First-principles data

When BaMg4SnSb2 (space group R-3m) (temperature: 900, bands: hse06, carriers: electrons, doping: 19) is calculated with strained cells' levels (r2SCAN, without spin-orbit coupling), the electron DP constant is 2.8 eV. We ran strained cells' levels (r2SCAN, without spin-orbit coupling) on Ag2ZnGeS4 (space group Pc) (temperature: 600, bands: hse06, carriers: electrons, doping: 19) and found that its electron DP constant is 5.4 eV. We ran strained cells' levels (r2SCAN, without spin-orbit coupling) on BeAs2 (space group I4122, No. 98) and found that its electron DP constant is 2.7 eV.